DFT results

Task: estimate the r2SCAN meta-GGA result for YMnF6 in Fm-3m.
Answer: unit cell volume (32 atoms) 548.6 Å³

Q: What does r²SCAN+U give for NiPdO3 in R3c?
A: The cell volume V (hexagonal axes) is 307.2 Å³ and the number of atoms in the cell is 30.

Q: What does PET-OMat-S (machine-learned potential) give for SnSi<sub>4</sub>Ge<sub>5</sub> in #8?
A: The unit cell volume is 465.9 Å³ and the number of formula units Z is 2.

Task: estimate the SevenNet-0 (machine-learned potential) result for Ag<sub>2</sub>F<sub>5</sub> in #15.
Answer: unit-cell volume 446.0 Å³ and number of formula units Z 4

Task: estimate the PET-MAD-S 1.6+D3(BJ) (machine-learned potential) result for In<sub>2</sub>GaAlP<sub>4</sub> in #156.
Answer: volume of the unit cell 181.5 Å³ and number of formula units Z 1

Q: What does PET-OMat-S (machine-learned potential) give for FeRhAl<sub>2</sub> in #225?
A: The cell volume V is 202.3 Å³, the number of atoms in the cell is 16 and the volume per atom is 12.65 Å³.

Task: estimate the r2SCAN meta-GGA result for Au<sub>3</sub>GaAl<sub>8</sub> in #160.
Answer: volume of the conventional unit cell (hexagonal axes, Z = 3) 662.8 Å³ and volume per atom 18.41 Å³

Q: What does r2SCAN meta-GGA give for orthorhombic AgTaO<sub>3</sub> in #63?
A: The volume of the conventional unit cell is 484.4 Å³ and the number of atoms in the cell is 40.

Q: What does SevenNet-l3i5 (machine-learned potential) give for LuSF in #166?
A: The unit cell volume (hexagonal axes) is 330.9 Å³ and the number of formula units Z is 6.

Task: estimate the AM05 result for Pb<sub>2</sub>SeTe in #123.
Answer: volume of the conventional unit cell 125.4 Å³ and number of formula units Z 1

Task: estimate the DFT (PBE) result for RbBeF<sub>3</sub> in #19.
Answer: cell volume (Z = 4) 350.0 Å³

Task: estimate the PET-MAD-S 1.6+D3(BJ) (machine-learned potential) result for HfTiO4 in Pmn21.
Answer: cell volume 136.5 Å³, number of atoms in the cell 12 and volume per atom 11.38 Å³

Q: What does DFT (PBEsol) give for SrAuZn<sub>3</sub> in #107?
A: The unit cell volume (Z = 2) is 201.1 Å³ and the volume per atom is 20.11 Å³.

Task: estimate the DFT (PBE) result for sulvanite-type Cu<sub>3</sub>VSe<sub>4</sub>.
Answer: cell volume 183.1 Å³ and number of atoms in the cell 8

Task: estimate the revPBE result for HgZn<sub>2</sub>SeTe<sub>2</sub> in #156.
Answer: conventional cell volume (6 atoms) 183.8 Å³

Q: What does r²SCAN+rVV10 give for LiIn<sub>3</sub>AlAs<sub>3</sub>Se<sub>2</sub> in #44?
A: The cell volume V is 520.0 Å³ and the number of atoms in the cell is 20.